Within r2SCAN+rVV10, amorphous Si79Al21 oxynitride with 51% N (remark: a learned potential made the glass) is found to have a Cahill-Pohl minimum thermal conductivity at 300 K of 1.4 W/(m K), a Cahill-Pohl minimum thermal conductivity at high temperature of 2.0 W/(m K), a longitudinal speed of sound of 8.60 km/s and a transverse speed of sound of 4.93 km/s.

Fr2RbBr3 in P-3m1 was studied in r2SCAN+rVV10, where its hole mass (in the ab plane) equals 6.5 m_e and its hole mass (along c) equals 4.8 m_e.

trigonal Pb2ZnSSe2 in #164 (on the lattice of Pb2SnSSe2) was studied in r²SCAN, where its lowest optical phonon at the zone centre (negative if imaginary) equals -86.08 cm⁻¹.

Within HSE06, Li2TaNbOs2Si2 in P-4m2 is found to have a calculated least direct gap of 2.18 eV, a calculated band gap with spin-orbit coupling of 0.75 eV and a calculated least direct gap with spin-orbit coupling of 2.13 eV.

orthorhombic RhPt2 in #71 was studied in r2SCAN with spin–orbit coupling, where its magnetic anisotropy field equals 13 T, its magnetic hardness parameter equals 3.62, its bound on the energy product equals 52 kJ/m³ and its spin magnetisation equals 0.51 T.

tetragonal Ti2RhSi2 in #127 was studied in r²SCAN, where its shear modulus equals 122 GPa, its Young's modulus equals 298 GPa, its Poisson ratio equals 0.23, its density equals 5.83 g/cm³, its hydrostatic bulk modulus equals 180 GPa and its universal anisotropy index equals 0.11.

Within r²SCAN, tetragonal Ir5Ge7 in #107 is found to have a nearest neighbours (Ir–Ge) of 2.39 Å.

orthorhombic BiGa2O5 in #58 was studied in r2SCAN+rVV10, where its formation energy equals -1.7 eV per atom.

The (101) surface plane of tetragonal Y5ScMg4 in #123 (terminated by 0.5 Mg (out of YMg) over YMg0.5 (out of YMg), YMg and YSc) was studied in r²SCAN, where its moment within spheres of topmost atoms (Sc) equals 0.21 μB.

TiNi4Rh in F-43m was studied in r²SCAN, where its site moments (Ti) equals -0.32 μB, its site moments (Ni) equals 0.51 μB and its site moments (Rh) equals 0.52 μB.

Within r²SCAN, LaCrGe3 in P63/mmc (remark: may be too low, without LO-TO splitting) is found to have a highest phonon frequency of 275 cm-1.

rhombohedral TlRu(SO4)2 in #148 was studied in r2SCAN shifted to the HSE06 gap, where its calculated onset above band gap equals 0.06 eV, its onset of direct absorption at 10 per μm equals 4.25 eV, its direct absorption at 589 nm equals 0.00 per μm and its efficiency of an ideal solar cell 0.5 μm thick by direct absorption equals 3.7 %.

trigonal Np2ONS in #156 was studied in r²SCAN, where its formation energy equals -2.5 eV per atom.

rhombohedral ZrTiCl2 in #160 was studied in vdW-DF-cx, where its net magnetic moment equals 0.0 μB per atom.

Within r²SCAN, orthorhombic HfWB2 in #38 is found to have a mean Bader charge (Hf) of 1.60 e, a mean Bader charge (W) of 0.38 e and a mean Bader charge (B) of -0.99 e.

cubic NaBaTiBiO6 in #216 (-0.5% biaxial strain in the (001) plane) was studied in HSE06 (remark: doubtful), where its mean electron effective mass equals 0.35 electron masses.

C18H16 in C2/c was studied in r2SCAN+rVV10, where its formation energy equals 0.0 eV per atom.

Within r2SCAN with spin–orbit coupling, holes in tetragonal Cd3BeTe4 in #121 is found to have a highest power factor over relaxation time (300 K) of 5.9 ×10¹⁰ W/(m K² s), a highest power factor over relaxation time (600 K) of 17 ×10¹⁰ W/(m K² s) and a highest power factor over relaxation time (900 K) of 31 ×10¹⁰ W/(m K² s).

AlOCl in Pmmn was studied in r2SCAN+rVV10 and r2SCAN, where its mean longitudinal polar phonon equals 75 meV.

Within r²SCAN, rhombohedral PdPtCuAg in #160 is found to have a field gradient's asymmetry (Pd) of 0.00, a field gradient Vzz (Cu) of -2.48 ×10²¹ V/m² and a field gradient's asymmetry (Cu) of 0.00.

Within r²SCAN, Ti3FeIrGa3 in P-6 is found to have a volume of 15 Å³ per atom.

monoclinic SrLaAgS3 in #12 was studied in r2SCAN+rVV10 shifted to the HSE06 gap, where its refractive index at 589 nm (nearly perpendicular to the bc plane) equals 2.57, its refractive index at 589 nm (at 4° from c) equals 2.63 and its refractive index at 589 nm (along b) equals 2.67.

Within r²SCAN, cubic HfIr2Zn in #225 is found to have a unscreened plasma energy of free electrons of 2.41 eV, a lowest plasmon of 15.28 eV, a plasmonic quality −ε1/ε2 at 633 nm of 0.29, a sunlight absorbed by an opaque piece of 43 %, a daylight through a 10 nm film of 29 % and a mean interband ε2 from 800 to 2500 nm of 42.

Within r²SCAN, delafossite CuCrO2 is found to have an elastic constant C66 of 77.1 GPa.

monoclinic LiAl(NH2)4 in #14 was studied in r2SCAN+rVV10, where its layer spacing in the crystal equals 5.62 Å and its shortest contact between layers equals 2.30 Å.

Within r2SCAN+rVV10 and r2SCAN, trigonal Pd3V2S8 in #164 is found to have an electron Frohlich coupling of 0.111, an electron polaron binding of 3.7 meV, an electron polaron mass of 0.93 m_e, a hole Frohlich coupling of 0.130, a hole polaron binding of 4.3 meV and a hole polaron mass of 1.2 m_e.

orthorhombic Mo3Pt4Co in #35 (on the lattice of Mo3Ru4Co) was studied in PBEsol, where its bulk modulus equals 366 GPa.

orthorhombic Sc6MnGa5 in #71 was studied in r²SCAN (remark: metallic, and in good metals electrons carry most of the heat), where its bulk over shear modulus equals 2.35, its longitudinal sound speed equals 5.01 km/s, its transverse sound speed equals 2.61 km/s, its mean sound speed equals 2.92 km/s, its Debye temperature equals 327 K and its minimum lattice thermal conductivity equals 0.81 W/(m K).

tetragonal CaRh4Si3 in #123 was studied in r²SCAN, where its calculated band gap equals 0.0 eV.

trigonal CdTiWO6 in #149 was studied in r²SCAN, where its formation energy equals -2.5 eV per atom.

monoclinic C13H11BrO2 in #4 was studied in r2SCAN+rVV10, where its electron density of states mass equals 7.9 m_e, its effective density of conduction states at 300 K equals 5.6e+20 per cm³, its distance to the next conduction band equals 0.00 eV, its hole mass equals 7.9 m_e, its hole density of states mass equals 5.6 m_e and its effective density of valence states at 300 K equals 3.4e+20 per cm³.

cubic TaCoNiGa in #216 (on the lattice of TaCoNiAl) was studied in r²SCAN, where its largest spin moment on one atom equals 1.299 μB.